Simulation summary

In₂Ga₅P₇ in R3m
functional: MACE-MPA-0+D3(BJ) (machine-learned potential)
lowest optical phonon frequency at Γ (imaginary shown as negative): 35.26 cm^-1

Sr₂Sc in R3̄m
functional: DFT-PBEsol
lowest optical phonon frequency at Γ (imaginary shown as negative): 41.99 cm^-1

ordered InAs₀.₄Sb₀.₆ in R3m
functional: BEEF-vdW
lowest optical phonon frequency at Γ (imaginary shown as negative): 24.82 cm^-1

Cu₃In in Pm3̄m, at the lattice parameters of Ag₃In
functional: DFT (LDA)
lowest optical phonon frequency at Γ (imaginary shown as negative): -47.18 cm^-1